Computed values

We ran r2SCAN on Ca3Ni2Sn3 (#63) and found that its elastic constant (C11) is 112 GPa, its elastic constant (C12) is 40.5 GPa, its elastic constant (C13) is 47.8 GPa, its elastic constant (C22) is 81.8 GPa, its elastic constant (C23) is 38.1 GPa and its elastic constant (C33) is 101 GPa.

We ran r²SCAN+rVV10 on C2H8Cl2N4NiS2 (#9) and found that its elastic constant (C46) is -0.7 GPa.